formula; space group; theory; cell volume V [Å³]; number of atoms in the cell
tetragonal TaW2Mo5; P4/mmm, #123; TPSS; 254.2; 16